- ordered Rb$_{0.5}$K$_{0.5}$O$_2$ (C2/m, #12): r2SCAN meta-GGA saturation magnetization 0.21 T
- Nb$_4$Ni$_4$Si$_7$(211) (I4/mmm, #139), treated as non-magnetic: r2SCAN meta-GGA E$_{vac}$ − E$_F$ 4.57 eV
- NaTaO$_3$ (R3c, #161): DD-RSH-CAM with spin-orbit coupling calculated energy by which the lowest direct gap exceeds the band gap with the DD-RSH-CAM functional 0.00 eV
- LaYbO$_3$ (Pnma, #62): r2SCAN and HSE06 ω$_{LO}$,max 612 cm-1
- Nb$_2$Mo(100) (I4/mmm, #139), 8.0-Å-thick slab: SevenNet-0 (machine-learned potential) surface energy 2.80 J/m²
- Zn(HSO4)2 (P21/c): HSE06 hybrid DFT calculated energy band gap 7.12 eV
- Cu$_3$(OH)$_2$F$_4$ (P2$_1$/c, #14): HSE06 hybrid DFT calculated energy band gap 4.55 eV
- LaAuO3 (Pbcm), (100) surface, ending in LaO2 over O, from the bulk band edges: r2SCAN meta-GGA surface EA 3.02 eV
- Sc$_2$Rh$_5$SnB$_2$ (P4/mbm, #127): r2SCAN meta-GGA electronic DOS at the Fermi energy 0.20 per eV per atom
- Ba(O$_2$)$_3$ (C2/c, #15): r2SCAN shifted to the HSE06 gap n$_∞$ 2.12, electronic part of the relative permittivity (ε$_{el}$) 4.49, index of refraction n for 589 nm light 1.17, long-wavelength refractive-index anisotropy 0.381, optical anisotropy Δn (589 nm) 0.700, direct optical absorption onset E$_{onset}$ at 1 μm⁻¹ 1.32 eV
- HfP2O6F2 (P-3m1): r2SCAN+rVV10 cohesive energy with SOC 5.94 eV atom⁻¹
- La$_2$GeBr$_2$ (R$\bar{3}$m, #166), in the unit cell of La$_2$SnBr$_2$: HSE06+D3 m$_e$* 0.48 m_e
- Ga3AsBi2 (Cmc21): r2SCAN meta-GGA (remark: metallic, and in good metals electrons carry most of the heat; the lattice part leaves out scattering by electrons, so may be too high) lowest zone-center optical phonon frequency (negative if imaginary) 30.22 cm-1, mean phonon thermal conductivity κ$_{ph}$ at a temperature of 300 K 8.833 W/(m·K), orientation-averaged phonon thermal conductivity at 300 K for isotopically pure material 8.878 W/(m·K)
- SnGe3Te4 (Pmmm): r2SCAN+rVV10 formation enthalpy -0.07 eV atom⁻¹
- (NH4)2FeCl5·H2O (Pnma): r2SCAN+U+rVV10 O 2p electron count per atom (filled states) 5.0, band center ε_2p − E$_{VBM}$ of occupied O states -5.00 eV, Cl 3p electron count per atom (filled states) 5.6, band center ε_3p − E$_{VBM}$ of occupied Cl states -1.51 eV
- amorphous Si26Te74: r2SCAN+rVV10 (remark: a learned potential made the glass) density 4.71 g/cm3
- ordered Mg$_{0.5}$Cd$_{0.5}$Se$_{0.5}$S$_{0.5}$ (Pna2$_1$, #33), temperature: 600, bands: hse06, carriers: electrons, doping: 19: phonons at Γ and the response to a field (r2SCAN) DC dielectric constant specified in the AMSET settings 7.9, effective polar optical phonon energy ħω_po 34 meV
- HgSnSe (P3m1, #156): DFT (PBEsol) (remark: without LO-TO splitting) highest optical phonon frequency at Γ 133 cm-1
- Cu(001) on Si-ended La2SiO5(010) (X1 oxyorthosilicate structure): r2SCAN+rVV10 with HSE06 band edges n-type Schottky barrier height 2.18 eV
- PdAu$_2$Sn$_3$ (R$\bar{3}$c, #167): r2SCAN meta-GGA reflectivity (450 nm) 70 %, reflectivity (550 nm) 77 %, reflectivity (633 nm) 76 %, reflectivity (650 nm) 75 %
- C$_8$H$_5$ClIN$_3$ (Pna2$_1$, #33): r2SCAN+rVV10 I 5p electron count per atom (filled states) 4.8, band center ε_5p − E$_{VBM}$ of occupied I states -1.68 eV, Cl 3p electron count per atom (filled states) 5.1, band center ε_3p − E$_{VBM}$ of occupied Cl states -3.25 eV
- NaMn3(HPO4)2(PO4) (C2/c): r2SCAN+U H quadrupolar coupling magnitude 0.117 MHz, highest H NQR frequency 0.096 MHz
- ordered AgInSe$_{1.25}$S$_{0.75}$ (P1, #1): HSE06 hybrid DFT atomic volume 26.9 Å3/atom
- Ti$_3$WIn$_2$ (P4/mmm, #123): DFT (PBEsol) (remark: doubtful) phonon resistivity ρ$_{ph}$ parallel to c at T = 300 K 113.7 micro-ohm cm